Within r2SCAN + spin-orbit coupling, RbCdSbF6 (P3) is found to have a r²SCAN energy gap with spin-orbit interaction of 4.36 eV.
Within r2SCAN + spin-orbit coupling, WMo3Se2S6 (P-6m2) is found to have a r²SCAN energy gap with spin-orbit interaction of 0.56 eV.
Ba3TiTa4O15 (Pc) was studied in r2SCAN + spin-orbit coupling, where its r²SCAN energy gap with spin-orbit interaction equals 2.88 eV.
Within r2SCAN + spin-orbit coupling, Li2TlBiCl6 (R-3) is found to have a r²SCAN energy gap with spin-orbit interaction of 2.64 eV.
YbP2N4 (Cc) was studied in r2SCAN + spin-orbit coupling, where its r²SCAN energy gap with spin-orbit interaction equals 0.49 eV.
Within r2SCAN + spin-orbit coupling, C16H17NO3S (P-1) is found to have a r²SCAN energy gap with spin-orbit interaction of 3.13 eV.
K3Bi2PaO9 (P-3m1) was studied in r2SCAN + spin-orbit coupling, where its r²SCAN energy gap with spin-orbit interaction equals 0.30 eV.
Within r2SCAN + spin-orbit coupling, Li2CaMgCl6 (R3) is found to have a r²SCAN energy gap with spin-orbit interaction of 6.45 eV.
Na2Li2SeS (P4mm) was studied in r2SCAN + spin-orbit coupling, where its r²SCAN energy gap with spin-orbit interaction equals 3.35 eV.
Within r2SCAN + spin-orbit coupling, SiAsS3 (C2/m) is found to have a r²SCAN energy gap with spin-orbit interaction of 1.90 eV.
Within r2SCAN + spin-orbit coupling, Th2O(AsO3)(AsO4) (Cm) is found to have a r²SCAN energy gap with spin-orbit interaction of 3.79 eV.
Within r2SCAN + spin-orbit coupling, CaPbI4 (C2/m) is found to have a r²SCAN energy gap with spin-orbit interaction of 2.36 eV.